* Co$_{2}$Fe$_{3}$O$_{24}$P$_{6}$Ti (R3): r2SCAN+U B/G ratio 2.72, longitudinal sound velocity 7.52 km s⁻¹, shear wave velocity 3.74 km s⁻¹, Debye velocity 4.19 km s⁻¹, Debye temperature θ$_{D}$ 546 K, κ$_{L}$,min 1.6 W/(m K)
* Ti2Mn2CoIrSi2 (P-4m2): r2SCAN B/G ratio 1.70, longitudinal sound velocity 7.09 km s⁻¹, shear wave velocity 4.07 km s⁻¹, Debye velocity 4.52 km s⁻¹, Debye temperature θ$_{D}$ 586 K, κ$_{L}$,min 1.6 W/(m K)
* KPrSe$_{4}$Si (P2$_{1}$): r2SCAN+rVV10 B/G ratio 1.72, longitudinal sound velocity 3.17 km s⁻¹, shear wave velocity 1.81 km s⁻¹, Debye velocity 2.01 km s⁻¹, Debye temperature θ$_{D}$ 196 K, κ$_{L}$,min 0.40 W/(m K)
* Ag$_{2}$CaGa$_{2}$ (I4/mmm): r2SCAN (remark: metallic, and in good metals electrons carry most of the heat) B/G ratio 3.69, longitudinal sound velocity 3.78 km s⁻¹, shear wave velocity 1.69 km s⁻¹, Debye velocity 1.90 km s⁻¹, Debye temperature θ$_{D}$ 207 K, κ$_{L}$,min 0.53 W/(m K)
* Bi$_{2}$FeO$_{6}$ (P4$_{2}$/mnm): r2SCAN+U (remark: metallic, and in good metals electrons carry most of the heat) B/G ratio 2.46, longitudinal sound velocity 5.48 km s⁻¹, shear wave velocity 2.82 km s⁻¹, Debye velocity 3.15 km s⁻¹, Debye temperature θ$_{D}$ 398 K, κ$_{L}$,min 1.1 W/(m K)
* Sc5Zn3 (P4/mmm): r2SCAN (remark: metallic, and in good metals electrons carry most of the heat) B/G ratio 1.59, longitudinal sound velocity 5.53 km s⁻¹, shear wave velocity 3.24 km s⁻¹, Debye velocity 3.59 km s⁻¹, Debye temperature θ$_{D}$ 392 K, κ$_{L}$,min 0.90 W/(m K)
* CaCuMg$_{2}$ (Cmcm): r2SCAN (remark: metallic, and in good metals electrons carry most of the heat) B/G ratio 1.93, longitudinal sound velocity 4.98 km s⁻¹, shear wave velocity 2.76 km s⁻¹, Debye velocity 3.07 km s⁻¹, Debye temperature θ$_{D}$ 322 K, κ$_{L}$,min 0.72 W/(m K)
* CaNSr (P2$_{1}$/m): r2SCAN+rVV10 (remark: metallic, and in good metals electrons carry most of the heat) B/G ratio 2.70, longitudinal sound velocity 3.99 km s⁻¹, shear wave velocity 1.99 km s⁻¹, Debye velocity 2.23 km s⁻¹, Debye temperature θ$_{D}$ 222 K, κ$_{L}$,min 0.50 W/(m K)
* Fe$_{8}$GaMgTi$_{2}$ (R3m): r2SCAN (remark: metallic, and in good metals electrons carry most of the heat) B/G ratio 1.38, longitudinal sound velocity 5.73 km s⁻¹, shear wave velocity 3.48 km s⁻¹, Debye velocity 3.84 km s⁻¹, Debye temperature θ$_{D}$ 486 K, κ$_{L}$,min 1.3 W/(m K)
* PdSSn (Pca2$_{1}$): r2SCAN B/G ratio 2.06, longitudinal sound velocity 4.86 km s⁻¹, shear wave velocity 2.64 km s⁻¹, Debye velocity 2.94 km s⁻¹, Debye temperature θ$_{D}$ 325 K, κ$_{L}$,min 0.78 W/(m K)
* CoF$_{6}$MgNi (P$\bar{3}$1c): r2SCAN+U B/G ratio 2.23, longitudinal sound velocity 6.42 km s⁻¹, shear wave velocity 3.40 km s⁻¹, Debye velocity 3.80 km s⁻¹, Debye temperature θ$_{D}$ 509 K, κ$_{L}$,min 1.5 W/(m K)
* GaNi$_{12}$Sn$_{3}$ (P4/mmm): r2SCAN (remark: metallic, and in good metals electrons carry most of the heat) B/G ratio 2.15, longitudinal sound velocity 5.64 km s⁻¹, shear wave velocity 3.02 km s⁻¹, Debye velocity 3.37 km s⁻¹, Debye temperature θ$_{D}$ 436 K, κ$_{L}$,min 1.2 W/(m K)
* MgFeRh2C (P4/mmm): r2SCAN (remark: metallic, and in good metals electrons carry most of the heat) B/G ratio 2.24, longitudinal sound velocity 6.23 km s⁻¹, shear wave velocity 3.30 km s⁻¹, Debye velocity 3.69 km s⁻¹, Debye temperature θ$_{D}$ 470 K, κ$_{L}$,min 1.3 W/(m K)
* MgNi4Si2 (I4/mcm): r2SCAN (remark: metallic, and in good metals electrons carry most of the heat) B/G ratio 3.58, longitudinal sound velocity 6.25 km s⁻¹, shear wave velocity 2.82 km s⁻¹, Debye velocity 3.18 km s⁻¹, Debye temperature θ$_{D}$ 408 K, κ$_{L}$,min 1.2 W/(m K)
* La2AgGa3Al4 (P-4m2): r2SCAN (remark: metallic, and in good metals electrons carry most of the heat) B/G ratio 1.75, longitudinal sound velocity 4.94 km s⁻¹, shear wave velocity 2.82 km s⁻¹, Debye velocity 3.13 km s⁻¹, Debye temperature θ$_{D}$ 340 K, κ$_{L}$,min 0.79 W/(m K)
* BSc$_{2}$SnZr (P4/mmm): r2SCAN (remark: metallic, and in good metals electrons carry most of the heat) B/G ratio 1.25, longitudinal sound velocity 6.32 km s⁻¹, shear wave velocity 3.93 km s⁻¹, Debye velocity 4.33 km s⁻¹, Debye temperature θ$_{D}$ 475 K, κ$_{L}$,min 1.1 W/(m K)